First-principles data

Zn$_2$(NH$_2$)F$_3$ (Amm2) by derived from HSE06, and from the study of self-trapping (r2SCAN+rVV10, with the carrier's self-interaction removed), with any spin-orbit correction -> calculated band gap, with any spin-orbit shift, less the depth of the self-trapped hole's level 1.79 eV